At the LDA level, cubic Ga$_4$AsP$_3$ (P-43m) shows a unit cell volume of 164.8 Å³ and a number of atoms in the cell of 8.
At the r2SCAN level, hexagonal TaReB$_4$ (P-6m2) shows a volume of the conventional unit cell of 57.96 Å³ and a number of atoms in the cell of 6.